As measured, LiN3 (C2/m) has a formation enthalpy of 0.028 eV/atom (298 K). LiN3 (C2/m) was studied in r²SCAN, where its ΔHf equals -0.2 eV/atom.
CaNpTcO₆ (P-31c) was studied in r²SCAN, where its energy above the ground-state hull equals 38 meV atom⁻¹, its cohesive energy per atom equals 6.00 eV/atom, its crystal density equals 6.28 g cm⁻³ and its DFT+SOC formation energy equals -2.726 eV/atom.
Within r2SCAN+rVV10, the (11-20) ordered Mg₀.₅Hg₀.₅Te surface (R3m) is found to have a valence band maximum below the vacuum level of 5.5 eV.
FeCoAl3 (P4/mmm) was studied in r²SCAN, where its ΔHf equals -0.3 eV/atom.
Within r²SCAN, Heusler Co2MnGa (Fm-3m) (at 300 K) is found to have a median mean free path of heat-carrying phonons of 32 nm, a median group velocity vg of the heat carriers of 2.8 km s⁻¹ and a median relaxation time τ of the heat carriers of 11 ps.
Within r²SCAN, Sr₂NiPd₄Sb₃ (P-4m2) is found to have a Vzz at the Ni nucleus of 8.67 ×10²¹ V/m², a nickel electric field gradient (EFG) asymmetry parameter of 0.22, an unsigned quadrupole coupling constant (QCC) of Ni of 34.0 MHz and a frequency of the uppermost Ni NQR line of 17.1 MHz.
SrMg2Sn2O7 (I4/mmm) was studied in HSE06, where its calculated Eg (direct) equals 4.28 eV, its calculated band gap in the presence of spin-orbit coupling equals 3.39 eV and its calculated lowest direct bandgap including spin-orbit interaction equals 4.26 eV.
Within optPBE-vdW, CoAl2 (I4/mmm) (remark: without LO-TO splitting) is found to have a highest optical phonon frequency at Γ of 449 1/cm.